First-principles data

orthorhombic CaV2O4 in C2221, #20
functional: r²SCAN+U
net spin moment: 0.00 Bohr magnetons per atom

orthorhombic ZnBeSe2 in Pmn21, #31, 600 K
functional: r2SCAN meta-GGA
frequency at 50% cumulative lattice thermal conductivity for 100 nm grains: 74 cm⁻¹
frequency at 90% cumulative lattice thermal conductivity for 100 nm grains: 154 cm⁻¹

rhombohedral La2Pd2Se in R-3m, #166
functional: r²SCAN+rVV10
Bader partial charge averaged over La sites: 1.65 e
Bader partial charge averaged over Pd sites: -0.97 e
Bader partial charge averaged over Se sites: -1.36 e

trigonal K2U3O9 in P-3m1, #164
functional: r2SCAN meta-GGA
ΔHf: -3.21 eV/atom

orthorhombic Zn2InGa5 in Immm, #71
functional: r2SCAN meta-GGA
average Bader volume of Zn: 16.2 Å3
average Bader volume of In: 24.3 Å3
average Bader volume of Ga: 18.3 Å3

TaRu5 in Cmmm
functional: r2SCAN meta-GGA
first-neighbor distance r(Ru–Ru): 2.60 angstrom
minimum tantalum–ruthenium bond distance d_min: 2.70 angstrom

trigonal Cs2La2SnPbF12 in P3, #143
functional: vdW-DF-cx
conduction-band effective mass: 0.99 mₑ

cubic Sr3ZnO4 in Pm-3m, #221
functional: HSE03
mean atomic volume: 15.7 Å³/atom